crystal & symmetry & system & theory & remark & result \\
\hline
BaSr$_{2}$ZrAl$_{2}$O$_{9}$ & P$\bar{3}$m1, no. 164 & -0.5% biaxial strain in the (0001) plane & PBEsol & - & lowest optical phonon at the zone centre (negative if imaginary) 102.8 cm⁻¹ \\
BaYb$_{2}$CoO$_{5}$ & Pnma, no. 62 & - & r2SCAN+U & - & hole mass (along a) 0.94 m_e; hole mass (along b) 1.8 m_e \\
AlICl6 & P21 & Mg on Al's site & r2SCAN+rVV10 with HSE06 band edges & - & transition level above valence band (0/-1) 1.59 eV; transition level below conduction band (0/-1) 1.83 eV \\
Mn$_{6}$SSe$_{2}$Te$_{3}$ & Pm, no. 6 & - & r2SCAN & not the ground state & mean distance from the Mn site to its 4 nearest neighbours 2.646 Å \\
YPd$_{2}$Al$_{2}$ & P4/nmm, no. 129 & - & r2SCAN & - & states at the Fermi level per eV per atom of its element (Y 4d) 1.08; states at the Fermi level per eV per atom of its element (Pd 4d) 0.28; states at the Fermi level per eV per atom of its element (Al 3p) 0.63 \\
KIO$_{4}$ & I4$_{1}$/a, no. 88 & - & r2SCAN & - & bulk over shear modulus 1.83; longitudinal sound speed 3.48 km/s; transverse sound speed 1.96 km/s; mean sound speed 2.18 km/s; Debye temperature 252 K; minimum lattice thermal conductivity 0.62 W/(m K) \\
Rb$_{2}$Pd$_{3}$Se$_{4}$ & Fddd, no. 70 & V$_{Pd}$, site 8a at 0.12 0.12 0.12 & r2SCAN+rVV10 with HSE06 band edges & - & zero phonon line (electron capture at charge 0) 0.84 eV; relaxation energy (electron capture at charge 0) 0.29 eV; mean phonon energy (electron capture at charge 0) 9 meV; lower bound on the Huang Rhys factor (electron capture at charge 0) 31.4; classical barrier to nonradiative capture (electron capture at charge 0) 0.26 eV; emission peak if radiative (electron capture at charge 0) 0.55 eV \\
Sr2InGe2 & P4/mbm & - & r2SCAN & - & formation energy -0.6 eV/atom \\